Formula	Symmetry	Theory	Remark	net magnetic moment per f.u. [μB]
BiAlO3	R-3	r²SCAN	-	0.00
Hf3InO	Pm-3m	r²SCAN	-	0.00
Fe2PtPd	P4/mmm	LDA	-	6.17
Ag5PO4	I-42m	r2SCAN+rVV10	-	0.00
ZrTc2Si	Cmcm	r²SCAN	-	0.00
LaZrO3	Pnma	r²SCAN	-	0.00
Cs2NaTaS4	P21/m	r²SCAN	-	0.00
KAs4O6Br	P6/mmm	r2SCAN+rVV10	-	0.00
Sc2Pd2In	P4/mbm	r²SCAN	-	0.00
Ag5CrNi4O10	P-1	PBE+U	another spin order may be lower	9.0
K2Mn6O7	P42/mnm	r²SCAN	-	0.00
scheelite-type lutetium phosphate	-	HSE06	-	0.00
Y4ZnTe3	Cmcm	r2SCAN+rVV10	-	0.60
LiAsTeO6	P312	r2SCAN+rVV10	-	0.00
Hf2TiVO8	Cmm2	SCAN	another spin order may be lower	1.00
RuPd8	I4/mmm	r²SCAN	doubtful: two programs disagree under PBEsol	5.94
NbV2S6	Cm	HSE06+D3(BJ)	another spin order may be lower	3.00
CsCaTaO4	I-4	r²SCAN	-	0.00
MoFe14Co	Cmmm	r²SCAN	-	36.20
Sr2ZnSi3	Fmmm	r²SCAN	-	0.00
NaY2FeO6	R-3	r²SCAN	another spin order may be lower	3.0
Li6Pb2O7	P-1	r²SCAN	-	0.00
CuSeCl	C2/m	r2SCAN+rVV10	-	0.00
Mg5CdSn6As12	I-4	r²SCAN	-	0.00
Sc2WN4	I4/mmm	r²SCAN	-	0.00
yttrium carbodiimide	R-3c	r²SCAN	-	0.00
Mn3FeB4	Pm	PBEsol+SOC	-	7.20
nickel oxide	Fm-3m	WC	not the ground state	1.63
manganese tungstate	I41md	PBE+U	-	0.00
MgNbCo2	Fm-3m	WC	other calculations of this phase find no net moment	0.96
Ni3Cu	Cmmm	WC	-	1.41
Ca2Mg7NiTe9	R3m	r2SCAN+rVV10	-	0.00